| Formula | Symmetry | Method | net magnetization [μB/atom] |
|---|---|---|---|
| VHf₃S₄Te₄ | P3m1 | PBEsol | 0.10 |